{"compound": "ZrBi", "space_group": "Cmcm", "method": "r2SCAN", "electrons per atom (filled shells, Zr 4d)": 3.1, "band centre from the Fermi level (filled shells, Zr 4d) [eV]": -1.58, "electrons per atom (filled shells, Bi 6s)": 1.7, "band centre from the Fermi level (filled shells, Bi 6s) [eV]": -11.05, "electrons per atom (filled shells, Bi 6p)": 3.5, "band centre from the Fermi level (filled shells, Bi 6p) [eV]": -2.78}